First-principles data

Crystal  Symmetry  Theory  Atomic volume [Å³ per atom]
ordered Na0.25Li1.75Se  P-43m  r2SCAN  19